DFT results

With HSE06, we obtain for a (101̄0)-oriented hexagonal Zr₂Ga surface (P6₃/mmc, no. 194) (film thickness 12.5 Å) (remark: doubtful: it includes the strain energy of another functional's geometry) a surface energy of 2.10 J m-2. Calculations on a (100)-oriented monoclinic Mg₂B surface (C2/m, no. 12) (film thickness 10.8 Å) with HSE12s (remark: doubtful: it includes the strain energy of another functional's geometry) yield a surface energy of 1.14 J m-2. Calculations on a (011̄2)-oriented trigonal NdPa₂O₆ surface (P3̄m1, no. 164) with r2SCAN+rVV10 yield a surface energy of 1.41 J m-2. With r²SCAN, we obtain for a (211)-oriented Tl₂Pt₂O₇ pyrochlore surface (remark: may be polar) a surface energy of 1.83 J m-2. Calculations on a (111)-oriented orthorhombic SrReO₄ surface (Pbcn, no. 60) with r²SCAN yield a surface energy of 0.46 J m-2. Calculations on a (100)-oriented orthorhombic HfMoN₂ surface (Pnma, no. 62) (film thickness 5.4 Å) with PET-OMat-S (machine-learned potential) yield a surface energy of 2.59 J m-2. Calculations on the (100) surface of Ag2SeO3 (P21/c) with r2SCAN+rVV10 yield a surface energy of 0.49 J m-2. With r²SCAN, we obtain for the (001) surface of orthorhombic NiGe (Pnma) (no spin) a surface energy of 1.46 J m-2. With r²SCAN, we obtain for a (010)-oriented monoclinic In₃Mo₁₅Se₁₉ surface (P2₁/m, no. 11) a surface energy of 0.50 J m-2. With r²SCAN, we obtain for the (11-1) surface of CdZn31O16Se16 (C2) a surface energy of 0.57 J m-2. With r2SCAN+U+rVV10, we obtain for a (101)-oriented tetragonal WOF₄ surface (I4/m, no. 87) a surface energy of 0.05 J m-2. With r²SCAN, we obtain for a (100)-oriented cubic ZrFe₄Al surface (F4̄3m, no. 216) a surface energy of 2.24 J m-2. With r2SCAN-L, we obtain for a (001)-oriented monoclinic BaH₄O₂Br₂ surface (C2/c, no. 15) (film thickness 15.2 Å) (remark: doubtful: it includes the strain energy of another functional's geometry) a surface energy of 0.23 J m-2. Calculations on a (001)-oriented orthorhombic Zr₅Rh surface (Cmcm, no. 63) with r²SCAN yield a surface energy of 1.75 J m-2. With r2SCAN+rVV10, we obtain for a (011)-oriented orthorhombic Sr₂ZnAs₂ surface (Ibam, no. 72) a surface energy of 0.76 J m-2. Calculations on a (010)-oriented monoclinic Al₂Si₂O₇ surface (C2/m, no. 12) (film thickness 8.1 Å) with LDA yield a surface energy of 1.79 J m-2. Calculations on a (0001)-oriented hexagonal CdO surface (P6₃/mmc, no. 194) (film thickness 7.1 Å) with HSE06 yield a surface energy of 0.49 J m-2. In experiments on CdO (Fm-3m), the mean surface energy is 0.5 J/m² (rough surface enthalpy from heat of dissolution of powder, heat of solution calorimetry). Calculations on the (10-11) surface of MgZn4S5 (P3m1) with r²SCAN (remark: may be polar) yield a surface energy of 0.63 J m-2. With r²SCAN, we obtain for a (131)-oriented orthorhombic FePt₅ surface (Cmmm, no. 65) a surface energy of 1.76 J m-2. With r2SCAN+rVV10, we obtain for a (001)-oriented tetragonal BeZnPo₂ surface (I4̄2d, no. 122) a surface energy of 0.54 J m-2. Calculations on a (201)-oriented monoclinic Y₁₂Bi₃NbO₂₈ surface (C2/m, no. 12) with r²SCAN yield a surface energy of 1.02 J m-2. With r²SCAN, we obtain for a (112̄1)-oriented hexagonal Pr₂IrSi₃ surface (P6/mmm, no. 191) a surface energy of 1.42 J m-2. Calculations on the (120) surface of Zn3MoN4 (Pmn21) with r²SCAN yield a surface energy of 1.06 J m-2. Calculations on a (010)-oriented orthorhombic BiRhO₃ surface (Pnma, no. 62) (top layer a half-occupied layer of BiO, then O) with r²SCAN yield a surface energy of 1.46 J m-2. Calculations on a (213̄4)-oriented rhombohedral Lu₃RhO₆ surface (R3̄, no. 148) with r2SCAN+rVV10 yield a surface energy of 1.75 J m-2. With r²SCAN, we obtain for a (210)-oriented full-Heusler Co₂FeSi surface a surface energy of 2.68 J m-2. With r2SCAN+rVV10, we obtain for a (110)-oriented tetragonal TiTaN₂ surface (P4/mmm, no. 123) a surface energy of 1.67 J m-2. With r²SCAN, we obtain for a (111)-oriented tetragonal TiZnGa₂ surface (P4/mmm, no. 123) a surface energy of 1.23 J m-2. With r²SCAN, we obtain for the (101) surface of CaCdO2 (Pnma) (remark: perhaps lowered by a distortion) a surface energy of 1.04 J m-2. With r²SCAN, we obtain for a (101)-oriented monoclinic LuCoC surface (P2₁/c, no. 14) (spin-paired calculation) a surface energy of 1.58 J m-2. With r²SCAN, we obtain for a (010)-oriented orthorhombic BeZnGa₄SnGeP₈ surface (Pmn2₁, no. 31) a surface energy of 0.78 J m-2. Calculations on a (101̄1)-oriented hexagonal YBeB surface (P6̄m2, no. 187) with r²SCAN yield a surface energy of 1.49 J m-2.